At the Boltzmann equation in PET-OMat, on a structure that the potential relaxed and DFT didn't, with Cu's mass set to 197 level, CuVO2 (R-3m, no. 166) (temperature: 300, mass of: Cu, mass: 197.0) shows a share of the lattice thermal conductivity that is tunnelling between modes at 300 K by the Boltzmann equation in a learned potential, with one element's mass changed of 0.92 %, a share of the heat-carrying phonons' scattering that is by four-phonon collisions at 300 K by the Boltzmann equation in a learned potential, with one element's mass changed of 17.3 %, a free path beyond which half of the heat is carried at 300 K by the Boltzmann equation in a learned potential, with one element's mass changed of 26.5 nm, a lattice thermal conductivity along a at 300 K by the Boltzmann equation in a learned potential, with one element's mass changed of 14.73 W/(m K), a lattice thermal conductivity along b at 300 K by the Boltzmann equation in a learned potential, with one element's mass changed of 14.73 W/(m K) and a lattice thermal conductivity along c at 300 K by the Boltzmann equation in a learned potential, with one element's mass changed of 20.42 W/(m K).